Within DFT (PBEsol), Ti5VPb2O (Cm) is found to have a cell volume V (Z = 2) of 284.3 Å³.
Ca3Ni8Pt (R-3m) was studied in r2SCAN meta-GGA, where its cell volume V (hexagonal axes) equals 527.0 Å³, its number of formula units Z equals 3 and its volume per atom equals 14.64 Å³.
LiTe3 (Im-3m) was studied in r2SCAN+rVV10, where its cell volume V equals 226.8 Å³ and its number of atoms in the cell equals 8.
Within optB86b-vdW, NaNbMoO6 (Cm) is found to have a cell volume V of 246.1 Å³ and a number of formula units Z of 2.
Ca3LaIr (C2/m) was studied in r2SCAN meta-GGA, where its cell volume V equals 694.6 Å³, its number of formula units Z equals 4 and its volume per atom equals 34.73 Å³.
PtPd3 (P-6m2) was studied in r2SCAN meta-GGA, where its cell volume V (Z = 1) equals 60.09 Å³.
Ba2ThO4 (Pbam) was studied in r2SCAN meta-GGA, where its cell volume V equals 270.3 Å³, its number of formula units Z equals 2 and its volume per atom equals 19.31 Å³.
HfTiO4 (I4_1/amd) was studied in DFT (PBEsol), where its cell volume V (24 atoms) equals 287.3 Å³.
Ga2TeSe (R3m) was studied in PET-OMat-S+D3(BJ) (machine-learned potential), where its cell volume V (hexagonal axes, 12 atoms) equals 325.6 Å³ and its volume per atom equals 27.13 Å³.
hcp Cu (P63/mmc) was studied in DFT (PBEsol), where its cell volume V equals 22.73 Å³ and its number of atoms in the cell equals 2.
Within DFT-LDA, Cd6MgZnS6Se2 (Fmm2) is found to have a cell volume V of 1507 Å³ and a number of formula units Z of 4.
Within DFT (PBEsol), Sr2Hg2As3 (C2/m) is found to have a cell volume V (Z = 4) of 722.6 Å³.
Within PET-MAD-S 1.6 (machine-learned potential), MgZnS2 (P3m1) is found to have a cell volume V (4 atoms) of 84.59 Å³ and a volume per atom of 21.15 Å³.
Within DFT-LDA, alpha-WB is found to have a cell volume V of 161.3 Å³ and a number of atoms in the cell of 16.
InSc5N6 (R32) was studied in PET-OMat-S (machine-learned potential), where its cell volume V (hexagonal axes) equals 498.7 Å³ and its number of formula units Z equals 3.
Within r2SCAN meta-GGA, NaAlGe (P4/nmm) is found to have a cell volume V of 127.0 Å³ and a number of formula units Z of 2.
Ca35TaN12Te18 (P1) was studied in r2SCAN+rVV10, where its cell volume V equals 1621 Å³ and its number of atoms in the cell equals 66.
Within MACE-MPA-0 (machine-learned potential), D022 HfAl3 is found to have a cell volume V of 135.0 Å³ and a number of formula units Z of 2.
TiSe (P6_3/mmc) was studied in vdW-DF-C09, where its cell volume V equals 68.37 Å³ and its number of atoms in the cell equals 4.
Within DFT (PBEsol), IrNiCu4Ga4 (P4mm) is found to have a cell volume V of 128.2 Å³, a number of formula units Z of 1 and a volume per atom of 12.82 Å³.
Within DFT-LDA, AlGa3N2As2 (P3m1) is found to have a cell volume V (8 atoms) of 131.3 Å³.
Within GFN1-xTB (tight binding), Ti7C3N4 (I4mm) is found to have a cell volume V of 265.7 Å³ and a number of atoms in the cell of 28.
rock-salt SnTe (Fm-3m) was studied in r2SCAN meta-GGA, where its cell volume V equals 258.6 Å³ and its number of atoms in the cell equals 8.
HfZrNiCo (F-43m) was studied in DFT (PBEsol), where its cell volume V (16 atoms) equals 247.2 Å³ and its volume per atom equals 15.45 Å³.